Simulation summary

W2MoSe6 (space group P3m1), (0001) face, outermost layer Se, subsurface W, Se and Se, from the bulk band edges by r²SCAN+rVV10 => VBM depth below vacuum 5.1 eV
Ca2AlNbO6 (space group P21/c), (010) surface, 8.1 Å film by HISS => VBM depth below vacuum 7.5 eV
RbHS (space group R3m), (11-20) surface, 15.5 Å film by HSE => VBM depth below vacuum 5.3 eV
KBaFeO3 (space group Cmce), (001) surface, ending in O over Ba, from the bulk band edges by HSE => VBM depth below vacuum 5.1 eV
H2Cd2O3, neutral H monovacancy (V_{H}) in a sheet, calculated in a cell of 28 atoms by HSE (remark: doubtful) => VBM depth below vacuum 4.9 eV
Ca4FeN4 (space group Ibca), (101) surface, ending in half a plane of N over CaN, from the bulk band edges by HSE => VBM depth below vacuum 3.4 eV
CaLaAl3O7 (space group P21), (10-1) surface, ending in O over CaAlO, from the bulk band edges by r²SCAN => VBM depth below vacuum 6.9 eV
Ag2Al2TeSe3 (space group C2), (20-1) face, outermost layer Ag, subsurface Se, from the bulk band edges by r²SCAN+rVV10 => VBM depth below vacuum 5.7 eV
Cu2HgSiS3Se (space group Cm), (010) surface, 11.6 Å film by GGA-PBEsol => VBM depth below vacuum 5.6 eV
ZnInGaTeSe3 (space group P1), (001) surface, ending in half a plane of Ga over Te, from the bulk band edges by HSE => VBM depth below vacuum 5.8 eV
lithium chromium pyrophosphate (space group P2_1), (100) face, outermost layer O, subsurface O, from the bulk band edges by r²SCAN+U => VBM depth below vacuum 8.1 eV
Na4MgWO6 (space group C2/c), (10-2) face by r²SCAN+rVV10 => VBM depth below vacuum 4.3 eV
AgGeTaO5 (space group C2/c), (001) face, outermost layer half a layer of AgGeO, subsurface O, from the bulk band edges by HSE => VBM depth below vacuum 8.2 eV
AgSnO(PO4) (space group C2/c), (100) face, outermost layer O, subsurface O and AgSnOP, from the bulk band edges by r²SCAN => VBM depth below vacuum 6.3 eV
cristobalite-like germanium diselenide (space group I-42d), (101) face, outermost layer half a layer of Se, subsurface Se and Ge, from the bulk band edges by r²SCAN+rVV10 => VBM depth below vacuum 6.0 eV
Sr2MnSb2 (space group Pnma), (010) face, outermost layer Sr2MnSb2, subsurface SrSb, from the bulk band edges by r²SCAN+rVV10 => VBM depth below vacuum 4.1 eV
AuHf2(PO4)3 (space group R-3c), (01-12) face by r²SCAN => VBM depth below vacuum 7.1 eV
Bi2GeO5 (space group Cmc21), (110) surface, ending in Bi over O and O, from the bulk band edges by HSE => VBM depth below vacuum 5.6 eV
Y3ZrO6 (space group R-3), (01-12) face, outermost layer YO2, subsurface Y, from the bulk band edges by HSE => VBM depth below vacuum 3.5 eV
SrNd2Ga2O7 (space group Cc), (010) face by r²SCAN (remark: 4f levels left out) => VBM depth below vacuum 5.9 eV
Zn2Ge2AsP3 (space group C2), (11-1) face, outermost layer ZnGeP2, subsurface ZnGeAsP, from the bulk band edges by HSE => VBM depth below vacuum 5.5 eV
Ba16ZrSn7O32 (space group C2/m), (20-1) face by r²SCAN => VBM depth below vacuum 3.8 eV
BaSm2PtO5 (space group P4/mbm), (100) face, outermost layer Sm, subsurface 2 O, from the bulk band edges by r²SCAN (remark: The ionisation energy lies outside the usual range, so it may be wrong; 4f levels left out) => VBM depth below vacuum 1.5 eV
Ba2AuP (space group R3m), (11-20) surface, 6.8 Å film by BEEF-vdW => VBM depth below vacuum 3.3 eV
lutetium niobate (space group P2/c), (001) face, outermost layer O, subsurface O and LuNb, from the bulk band edges by HSE => VBM depth below vacuum 8.6 eV
Sr2MnGaO5 (space group Ima2), (110) face, outermost layer half a layer of Mn, subsurface SrO, from the bulk band edges by HSE => VBM depth below vacuum 5.2 eV
gamma-tantalum oxynitride, (100) face, outermost layer N, subsurface Ta, from the bulk band edges by HSE => VBM depth below vacuum 7.6 eV
La4CuO7 (space group C2/m), (20-1) face, outermost layer O, subsurface La, from the bulk band edges by r²SCAN => VBM depth below vacuum 4.1 eV
Al2PAs, (110) film, about 8 Å thick by HSE => VBM depth below vacuum 6.1 eV
SnGe4SSe4 (space group R3m), (11-20) face, 7.9 Å thick film by GGA-PBEsol => VBM depth below vacuum 4.9 eV
SrCa2V2O8 (space group R-3), (01-15) face, outermost layer O, subsurface O and O, from the bulk band edges by HSE => VBM depth below vacuum 8.3 eV
stillwellite-type calcium borophosphate, (01-12) face, outermost layer BO2, subsurface O, from the bulk band edges by HSE => VBM depth below vacuum 9.2 eV